Simulation summary

compound & symmetry & method & remark & result \\
\hline
double perovskite Sr$_{2}$AlSbO$_{6}$ & - & r2SCAN & - & volume of the unit cell 469.6 Å³; number of atoms in the cell 40 \\
LiScInAl & Pmmm & PBEsol & - & volume of the unit cell 75.70 Å³; number of atoms in the cell 4; volume per atom 18.92 Å³ \\
AcSiSe$_{3}$ & P2$_{1}$/c & r²SCAN+rVV10 & - & volume of the unit cell (Z = 4) 550.2 Å³ \\
CsRbHfBr$_{6}$ & I$\bar{4}$ & r2SCAN & doubtful & volume of the unit cell (18 atoms) 640.9 Å³; volume per atom 35.61 Å³ \\
GeSi$_{3}$ & R$\bar{3}$m & GFN1-xTB (tight binding) & - & volume of the unit cell (hexagonal axes, 24 atoms) 541.0 Å³; volume per atom 22.54 Å³ \\
Ga$_{2}$BNAs$_{2}$ & Cm & r2SCAN & - & volume of the unit cell 188.6 Å³; number of formula units Z 2 \\
ZrVMn & Imma & MACE-MPA-0 (machine-learned potential) & - & volume of the unit cell (12 atoms) 184.8 Å³ \\
BaSrYBiO6 & F-43m & r2SCAN & - & volume of the unit cell 624.8 Å³; number of formula units Z 4 \\
Al$_{4}$V$_{3}$C$_{6}$ & R$\bar{3}$m & r2SCAN & - & volume of the unit cell (hexagonal axes, Z = 3) 397.1 Å³; volume per atom 10.18 Å³ \\
lithium metagermanate & Cmc2$_{1}$ & PBEsol & - & volume of the unit cell 254.9 Å³; number of atoms in the cell 24 \\
GaAl$_{2}$BN$_{4}$ & I$\bar{4}$2m & PBEsol & - & volume of the unit cell (Z = 2) 149.7 Å³ \\
copper molybdate & Cmcm & PBEsol & - & volume of the unit cell (24 atoms) 304.2 Å³; volume per atom 12.67 Å³ \\
Mg$_{2}$TaN$_{2}$ & R$\bar{3}$m & r²SCAN+rVV10 & - & volume of the unit cell (hexagonal axes, Z = 3) 186.9 Å³ \\
MoWSi2C4 & P3m1 & PET-OMAD-S (machine-learned potential) & - & volume of the unit cell 91.65 Å³; number of formula units Z 1 \\
Ba16TiOsW6O40 & Cm & HSE06 & - & volume of the unit cell 1976 Å³; number of formula units Z 2 \\
Ba$_{3}$Cu$_{2}$O$_{5}$ & Immm & r2SCAN & - & volume of the unit cell (20 atoms) 324.8 Å³ \\